Within GGA-PBE, Li2Si2Y (P4/mmm) is found to have a unit cell volume of 92.35 Å³ and a number of formula units Z of 1.

Mo2S3Te (P-3m1) was studied in PBE+D3(BJ), where its unit cell volume equals 226.3 Å³ and its number of formula units Z equals 2.

Within r²SCAN, AuBaSr2 (R3m) is found to have a unit cell volume (hexagonal axes) of 582.0 Å³ and a number of atoms in the cell of 12.

Within GGA-PBEsol, FeN2Ti7 (Fm-3m) (remark: not the ground state) is found to have a unit cell volume of 542.1 Å³ and a number of atoms in the cell of 40.